We ran r²SCAN+rVV10 on CaMn2O4 (Pbcm) and found that its cell volume V is 299.9 Å³ and its number of formula units Z is 4. We ran r²SCAN+rVV10 on tetragonal Pb2GaCs (P4/mmm, No. 123) and found that its cell volume V (8 atoms) is 343.8 Å³ and its volume per atom is 42.98 Å³.